Simulation summary

We ran r2SCAN on orthorhombic Ca$_2$ZnO$_3$ (space group Cmc2$_1$, #36) and found that its lattice thermal conductivity in its best direction at 300 K by the Boltzmann equation in r2SCAN is 17.74 W/(m K).
When rhombohedral PbSb$_2$Te$_4$ (space group R-3m, #166) (temperature: 300) is calculated with r2SCAN+rVV10, the lattice thermal conductivity in its best direction at 300 K by the Boltzmann equation in r2SCAN is 1.31 W/(m K), the mean lattice thermal conductivity with one isotope of each element at 300 K by the Boltzmann equation in r2SCAN is 1.06 W/(m K), the share of the heat-carrying phonons' scattering that is by four-phonon collisions at 300 K by the Boltzmann equation in r2SCAN is 11.0 %, the free path beyond which half of the heat is carried at 300 K by the Boltzmann equation in r2SCAN is 8.9 nm, the lattice thermal conductivity along a at 300 K by the Boltzmann equation in r2SCAN is 1.31 W/(m K) and the lattice thermal conductivity along b at 300 K by the Boltzmann equation in r2SCAN is 1.31 W/(m K).
We ran r2SCAN on tetragonal PtSe (space group P4$_2$/mmc, #131) (temperature: 300) and found that its lattice thermal conductivity in its best direction at 300 K by the Boltzmann equation in r2SCAN is 39.65 W/(m K), its mean lattice thermal conductivity with one isotope of each element at 300 K by the Boltzmann equation in r2SCAN is 38.94 W/(m K), its share of the heat-carrying phonons' scattering that is by four-phonon collisions at 300 K by the Boltzmann equation in r2SCAN is 8.7 %, its free path beyond which half of the heat is carried at 300 K by the Boltzmann equation in r2SCAN is 179.4 nm, its lattice thermal conductivity along a at 300 K by the Boltzmann equation in r2SCAN is 39.65 W/(m K) and its lattice thermal conductivity along b at 300 K by the Boltzmann equation in r2SCAN is 39.65 W/(m K).
When defect chalcopyrite CdAl2Se4 (space group I-4) is calculated with r2SCAN+rVV10, the lattice thermal conductivity in its best direction at 300 K by the Boltzmann equation in r2SCAN is 4.92 W/(m K).
We ran r2SCAN+rVV10 on rhombohedral LaY$_3$S$_6$ (space group R-3, #148) and found that its lattice thermal conductivity in its best direction at 300 K by the Boltzmann equation in r2SCAN is 2.42 W/(m K).